Calculated properties

Compound  Symmetry  Case  Functional  Gadolinium isomer shift δIS (rel. to source in SmPd3 matrix) [mm/s]  Quadrupolar coupling constant at the Gd nucleus [mm/s]  Vzz(Gd) [×10²¹ V/m²]  EFG asymmetry parameter η at the Gd site
Gd(OH)2Cl  Pnma  155Gd Mössbauer spectroscopy  r2SCAN+rVV10  0.56  7.42  16.8  0.03
GdCuS2  P2_1/c  155Gd Mössbauer spectroscopy  r2SCAN  0.59  -4.44  -10.1  0.36